Q: What does DFT (r2SCAN) give for Cs2LiNbS4 in C2?
A: The net magnetic moment μ is 0.00 Bohr magnetons per atom.